Computed values

Q: What does r2SCAN give for monoclinic GaBiS₃ [#11]?
A: The volume per atom is 24.3 Å³ per atom.

Q: What does r2SCAN give for monoclinic Pd₄BBi [#15]?
A: The C11 is 167 GPa, the C12 is 110 GPa, the C13 is 113 GPa, the C22 is 150 GPa, the C23 is 133 GPa and the C33 is 165 GPa.

Q: What does r2SCAN+SOC give for tetragonal AgCuZnSiTe₄ [#82] (remark: The undoped crystal's own electrons and holes change the coefficient by 10 μV/K or more up to 10¹⁹ per cm³ at 600 K and up to 10¹⁹ at 900 K, and the second set's often at heavier doping and lower temperature too. Those values, of which some even have their sign reversed, hang on the gap, and on giving electrons and holes the same relaxation time. r2SCAN usually makes a gap too narrow. HSE06 gives these bands a gap of 0.79 eV)?
A: The ratio of a-axis electrical conductivity to relaxation time at 300 K without doping is 0.0020 ×10¹⁸ per Ω m s, the ratio of a-axis electrical conductivity to relaxation time at 600 K without doping is 0.15 ×10¹⁸ per Ω m s, the ratio of a-axis electrical conductivity to relaxation time at 900 K without doping is 0.89 ×10¹⁸ per Ω m s, the c-axis electrical conductivity per relaxation time σ/τ of the undoped material at 300 K is 0.0015 ×10¹⁸ per Ω m s, the c-axis electrical conductivity per relaxation time σ/τ of the undoped material at 600 K is 0.12 ×10¹⁸ per Ω m s and the c-axis electrical conductivity per relaxation time σ/τ of the undoped material at 900 K is 0.67 ×10¹⁸ per Ω m s.

Q: What does r2SCAN give for tetragonal CsLiZnS₂ [#119]?
A: The Vzz at the S nucleus is 7.57 ×10²¹ V/m², the sulfur electric field gradient (EFG) asymmetry parameter is 0.82, the size of the S NMR quadrupolar coupling CQ is 12.7 MHz and the highest S NQR frequency is 7.03 MHz.

Q: What does r2SCAN+rVV10 give for a cubic BaO(100)/orthorhombic Bi₂TeO₆(010) junction?
A: The ideal work of separation is 1.43 J m⁻², the minimum atom–atom distance between film and substrate is 2.17 angstrom and the interface dipole (ID) is -3.43 eV.

Q: What does r2SCAN give for hexagonal K₃Ta₃O₆(BO₃)₂ [#189]?
A: The optical dielectric constant is 3.87, the ionic dielectric constant ε_ion is 37.2, the optical index n is 1.97, the birefringence is 0.055, the normal-incidence reflectance below the band gap is 0.106 and the αel is 30.6 Å³ per formula unit.

Q: What does r2SCAN give for monoclinic OsAs₄ [#12]?
A: The largest principal value of the r2SCAN BTE lattice thermal conductivity tensor at 300 K is 31.09 W m-1 K-1.

Q: What does r2SCAN+U give for orthorhombic Cs₂Li₃FeO₄ [#72]?
A: The electron effective mass me* along the b direction is 23 mₑ.

Task: estimate the MACE-MPA-0 (machine-learned potential) result for monoclinic AuGeTe₄ [#12] (-1.2% biaxial strain parallel to (010)).
Answer: volume per atom 27.6 Å³ per atom

Q: What does PBEsol give for Eu2Mg4AgAu [Amm2]?
A: The avg. distance from Ag to its 9 NNs is 2.946 angstrom.

Task: estimate the r2SCAN result for cubic Tm₄Ru₃Zn [#229].
Answer: volume per atom 19.1 Å³ per atom

Q: What does r2SCAN give for tetragonal BaNd₂ZnO₅ [#140] (T = 600 K)?
A: The phonon frequency below which 50% of the heat is carried is 55 1/cm and the phonon frequency below which 90% of the heat is carried is 235 1/cm.